We ran r²SCAN with HSE06 band edges on P on S's site in Bi4Cu4S9 [Pnma] (site 4c at 0.19 0.25 0.25, in the growth that favours it most) (remark: further charges may be stable) and found that its formation energy with Fermi level at valence band top (charge -1) is 1.72 eV.